| Crystal | Space group | Case | Method | Remark | Result |
|---|---|---|---|---|---|
| AlCSiY₂ | P4/mmm | - | DFT-PBEsol | - | D(E) averaged from about 0.2 eV below to about 0.2 eV above EF 0.466 states/eV per atom; Hill shear modulus 59.76 GPa; Hill Young's modulus EH 150.2 GPa; elastic stiffness constant C11 205.5 GPa; elastic stiffness constant C12 39.98 GPa; elastic stiffness constant C13 57.04 GPa |
| Fe₄Pd₂Pt₃ | C2/m | - | DFT-HSE06 | - | D(E) averaged from about 0.2 eV below to about 0.2 eV above EF 0.227 states/eV per atom; spin polarization ratio near the Fermi energy -23.16 %; largest local magnetic moment (spin contribution) 3.497 μ_B |
| AlTi | P4/mmm | in the MnAl lattice | DFT-HSE06 | - | D(E) averaged from about 0.2 eV below to about 0.2 eV above EF 0.548 states/eV per atom; mean carrier speed at the Fermi energy 5.183 10⁵ m/s |
| Co₃Ni₃Ru | R3m | +1.5% equibiaxial strain in (0001) | DFT-r2SCAN | doubtful: the average over energy may be far from the value at the Fermi level itself, and can even change the other way | D(E) averaged from about 0.2 eV below to about 0.2 eV above EF 1.129 states/eV per atom |
| V6GePb | Pm-3 | at 6 GPa | AM05 | - | D(E) averaged from about 0.2 eV below to about 0.2 eV above EF 1.456 states/eV per atom |
| GePtV | P2₁/m | +1.5% equibiaxial strain in (100) | r²SCAN+SOC | - | D(E) averaged from about 0.2 eV below to about 0.2 eV above EF 0.524 states/eV per atom |
| FeV₂ | P3̄m1 | at 5 GPa | DFT-r2SCAN | - | D(E) averaged from about 0.2 eV below to about 0.2 eV above EF 0.440 states/eV per atom |
| InSn | Pm-3m | - | DFT (LDA) | - | D(E) averaged from about 0.2 eV below to about 0.2 eV above EF 0.526 states/eV per atom; mean carrier speed at the Fermi energy 13.15 10⁵ m/s |
| C₄Hf₃Ta | I4/mmm | - | BEEF-vdW | - | D(E) averaged from about 0.2 eV below to about 0.2 eV above EF 0.196 states/eV per atom |
| Ni₅Sc | P6/mmm | - | DFT (LDA) | doubtful: the smearing may have much effect on the result | D(E) averaged from about 0.2 eV below to about 0.2 eV above EF 1.242 states/eV per atom; largest local magnetic moment (spin contribution) 0.000 μ_B |
| Ag₄Sb₂Sr | R3̄m | +3% axial strain in the [112̄0] direction | DFT-r2SCAN | - | D(E) averaged from about 0.2 eV below to about 0.2 eV above EF 0.112 states/eV per atom; E_strain 3.051 meV per atom; σ_uniaxial (tensile > 0) 1.698 GPa |
| face-centered cubic V | - | - | DFT-PBEsol | - | D(E) averaged from about 0.2 eV below to about 0.2 eV above EF 1.699 states/eV per atom; mean carrier speed at the Fermi energy 3.512 10⁵ m/s; E − E_bcc 261.5 meV per atom |
| CaCoSn | P4/nmm | - | DFT-HSE06 | - | D(E) averaged from about 0.2 eV below to about 0.2 eV above EF 0.370 states/eV per atom; spin polarization ratio near the Fermi energy 6.11 %; largest local magnetic moment (spin contribution) 1.951 μ_B |
| IrRu₇ | P6̄m2 | - | WC | - | D(E) averaged from about 0.2 eV below to about 0.2 eV above EF 0.763 states/eV per atom |
| Cu₅Ni (010) surface | Amm2 | t_film = 6.3 Å | vdW-DF2 | - | D(E) averaged from about 0.2 eV below to about 0.2 eV above EF 0.433 states/eV per atom |
| Ni2CuAl4 | Amm2 | (010) surface, 5.5 Å film | r²SCAN+rVV10 | doubtful: the cells may differ in a second way, such as a distortion that only some of them made, so their differences needn't come from the stated change | D(E) averaged from about 0.2 eV below to about 0.2 eV above EF 0.419 states/eV per atom |
| YNiSn2 | Cmcm | on the lattice of YNiGe2 | revTPSS | - | D(E) averaged from about 0.2 eV below to about 0.2 eV above EF 0.369 states/eV per atom |
| TaZrVN3 | P-6 | on the lattice of TaNbVN3 | DFT-PBEsol | - | D(E) averaged from about 0.2 eV below to about 0.2 eV above EF 0.389 states/eV per atom; ħω_p (directional average) 3.275 eV; free-carrier plasma energy in the ab plane 3.026 eV; Drude plasma energy ħω_p along the c axis 3.724 eV; product of resistivity and electron mean free path, averaged over directions 18.50 10⁻¹⁶ Ω m²; ρ0λ within the basal plane 24.33 10⁻¹⁶ Ω m² |
| GeSnTe | P4/nmm | - | PBEsol+SOC | - | D(E) averaged from about 0.2 eV below to about 0.2 eV above EF 0.414 states/eV per atom |
| Rh₃V | Pm3̄m | +1.5% axial strain in the [111] direction | DFT-HSE06 | - | D(E) averaged from about 0.2 eV below to about 0.2 eV above EF 0.391 states/eV per atom; mean carrier speed at the Fermi energy 6.423 10⁵ m/s; E_strain 4.802 meV per atom; σ_uniaxial (tensile > 0) 7.682 GPa |
| Cu6Zn5Al | Cmmm | (010) surface, 6.3 Å film | r²SCAN+rVV10 | doubtful | D(E) averaged from about 0.2 eV below to about 0.2 eV above EF 0.492 states/eV per atom |
| NW₂ | P4₂/mnm | - | DFT-r2SCAN | - | D(E) averaged from about 0.2 eV below to about 0.2 eV above EF 0.574 states/eV per atom |
| In₂Ir₂Sr (100) surface | P4/nmm | t_film = 6.7 Å | DFT-HSE06 | - | D(E) averaged from about 0.2 eV below to about 0.2 eV above EF 0.420 states/eV per atom |
| MoPt₂Se₅Te | Cm | - | DFT-PBEsol | - | D(E) averaged from about 0.2 eV below to about 0.2 eV above EF 0.356 states/eV per atom; Hill shear modulus 24.56 GPa; Hill Young's modulus EH 62.40 GPa; νH 0.271; longitudinal wave speed cL in a polycrystal 2.978 km/s; transverse acoustic velocity vT in polycrystalline form 1.671 km/s |
| Al₃Ba₂Cd₄Mg | P4̄m2 | - | PBEsol+D3(BJ) | - | D(E) averaged from about 0.2 eV below to about 0.2 eV above EF 0.607 states/eV per atom |
| ScNb2Ru3 | P4/mmm | on the lattice of YNb2Ru3 | OFR2 | - | D(E) averaged from about 0.2 eV below to about 0.2 eV above EF 0.850 states/eV per atom |
| Nb₃Ru (110) surface | Cmcm | t_film = 10.4 Å | optB86b-vdW | - | D(E) averaged from about 0.2 eV below to about 0.2 eV above EF 0.930 states/eV per atom |
| C₄LuMn₄Sc | F222 | +3.6% equibiaxial strain in (001) | DFT-HSE06 | - | D(E) averaged from about 0.2 eV below to about 0.2 eV above EF 0.325 states/eV per atom; E_strain 32.78 meV per atom; average in-plane normal stress (+ tensile, − compressive) 13.45 GPa |
| Ag₂Pt | Cmcm | - | rSCAN | - | D(E) averaged from about 0.2 eV below to about 0.2 eV above EF 0.274 states/eV per atom |
| In₅N₄P | R3m | at 5 GPa | DFT-HSE06 | - | D(E) averaged from about 0.2 eV below to about 0.2 eV above EF 0.058 states/eV per atom |
| Rh2Pt2Cu3 | C2/m | - | HSEsol | - | D(E) averaged from about 0.2 eV below to about 0.2 eV above EF 0.622 states/eV per atom |
| CaTl₃ (111) surface | Pm3̄m | t_film = 5.5 Å | DFT-HSE06 | doubtful | D(E) averaged from about 0.2 eV below to about 0.2 eV above EF 0.411 states/eV per atom |